Computed values

Sr3Gd4O9 [R3] was studied in DFT-r2SCAN, where its spontaneous polarisation equals 14.8 μC/cm², its switching barrier upper bound equals 3.8 meV/atom, its polar well depth upper bound equals 3.8 meV/atom, its ideal switching field upper bound equals 3.8 MV/cm and its non-polar reference's energy above the crystal equals 3.8 meV/atom. Within r2SCAN+rVV10, RbCdSbI6 [P312, trigonal] is found to have a field gradient Vzz (Rb) of -1.08 ×10²¹ V/m², a field gradient's asymmetry (Rb) of 0.00, a quadrupole coupling size (Rb) of 3.49 MHz, a highest NQR line (Rb) of 1.74 MHz, a field gradient Vzz (Cd) of -0.40 ×10²¹ V/m² and a field gradient's asymmetry (Cd) of 0.00. Within the study of adsorption in HSE06 (starting from r2SCAN's structures), the (1 1 1) surface of Pd2Se [Pnma, orthorhombic] is found to have an adsorption energy of C by HSE06 of 2.878 eV. Within r2SCAN+rVV10 shifted to the HSE06 gap, Rb2AgAu3I8 [C2/c, monoclinic] is found to have a theoretical onset above band gap of 0.00 eV, an onset of direct absorption at 10 per μm of 1.29 eV, a direct absorption at 589 nm of 30 per μm and an efficiency of an ideal solar cell 0.5 μm thick by direct absorption of 33.3 %. Within DFT-r2SCAN, Na2LiHgF6 [P1, triclinic] is found to have a mean electron effective mass of 18.00 electron masses. Ga4O5 [C2/m, monoclinic] was studied in DFT-r2SCAN, where its volume equals 11.9 Å³ per atom. Within DFT-r2SCAN, B2 MnZn is found to have a density of 7.09 g/cm³, an energy above competing phases of -11 meV/atom, a cohesive energy of 2.46 eV/atom and a states at Fermi level of 0.38 per eV per atom. Within DFT-r2SCAN, CH2ClI [Pna21] (-0.5% biaxial strain in the (001) plane) is found to have a mean electron effective mass of 1.35 electron masses. Within DFT-HSE06, a Co atom occupying a Fe lattice site in Nb2V3Fe [R-3m, rhombohedral] (1/4 substitution) (remark: doubtful: it includes the strain energy of another functional's geometry) is found to have a substitution energy of -0.39 eV. V2MoRu3 [P4/mmm, tetragonal] was studied in DFT-r2SCAN, where its net magnetic moment equals 0.10 μB per atom. BaFeRhO6 [P312] was studied in DFT-HSE06, where its sizes of the largest moments within atomic spheres (Fe) equals 2.70 μB, its sizes of the largest moments within atomic spheres (Rh) equals 0.94 μB and its sizes of the largest moments within atomic spheres (O) equals 0.11 μB. Within r2SCAN with HSE06 band edges, a Ge atom occupying a Sb lattice site in Ti2Pd2AlSb [I-42d, tetragonal] (growth conditions most conducive to defect formation) is found to have a formation energy with Fermi level in mid gap of 1.04 eV.